With r²SCAN with HSE06 band edges, we obtain for the Cu interstitial in orthorhombic Si2(CN2)N2 [Aea2, orthorhombic] (defect formation energy minimized over growth conditions) (remark: further charges may be stable) a defect formation energy at mid-gap of 2.21 eV. Calculations on a K-on-Ag antisite defect in cubic K2AgSb3O9 [Pn-3, cubic] (defect formation energy minimized over growth conditions) with r²SCAN with HSE06 band edges yield a defect formation energy at mid-gap of 0.12 eV. Calculations on substitutional Nd on the Bi site in hexagonal BiTa7O19 [P-6c2, hexagonal] (defect formation energy minimized over growth conditions) with r²SCAN with HSE06 band edges (remark: further charges may be stable) yield a defect formation energy at mid-gap of 0.03 eV. With r²SCAN with HSE06 band edges, we obtain for S vacancy in α-AgSbS2 [C2/c] (site 8f at 0.14 0.15 0.7, in the growth that favours it most) (remark: further charges may be stable) a defect formation energy at mid-gap of 0.91 eV. Calculations on Ta on Si's site in Si2ON2 [Cmc21] (in the growth that favours it most) with r²SCAN with HSE06 band edges yield a defect formation energy at mid-gap of 2.60 eV. Calculations on substitutional F on the O site in rhombohedral Li7NbO6 [R3, rhombohedral] (9b position, fractional coordinates 0.05, 0.68, 0.1, optimal growth conditions for forming the defect) with r²SCAN with HSE06 band edges (remark: further charges may be stable; The perfect crystal gains by a distortion that a defect or a carrier set off in another calculation, so it is probably unstable at 0 K, and these numbers are for the undistorted form) yield a defect formation energy at mid-gap of -0.35 eV. With r²SCAN with HSE06 band edges, we obtain for substitutional Li on the Ca site in CaZnSi2O6 clinopyroxene (defect formation energy minimized over growth conditions) (remark: further charges may be stable) a defect formation energy at mid-gap of -0.08 eV. Calculations on substitutional Sr on the Ag site in hexagonal silver cobalt oxide [P63/mmc, hexagonal] (lattice site 2a (0 0 0), growth environment most favourable for its incorporation) with r²SCAN with HSE06 band edges (remark: further charges may be stable) yield a defect formation energy at mid-gap of 3.42 eV. With r²SCAN with HSE06 band edges, we obtain for substitutional Al on the Si site in beta-K2SO4-type barium orthosilicate (defect formation energy minimized over growth conditions) (remark: further charges may be stable) a defect formation energy at mid-gap of -0.87 eV. Calculations on the W interstitial in wurtzite gallium nitride [P63mc, hexagonal] (defect formation energy minimized over growth conditions) with r²SCAN with HSE06 band edges (remark: further charges may be stable) yield a defect formation energy at mid-gap of 8.78 eV. With r²SCAN with HSE06 band edges, we obtain for As on P's site in BaSi2P2 [P42mc] (in the growth that favours it most) a defect formation energy at mid-gap of 0.10 eV. Calculations on substitutional P on the Se site in tetragonal BiAl2Se4 [P4/nnc, tetragonal] (defect formation energy minimized over growth conditions) with r²SCAN+rVV10 with HSE06 band edges (remark: further charges may be stable) yield a defect formation energy at mid-gap of 0.78 eV.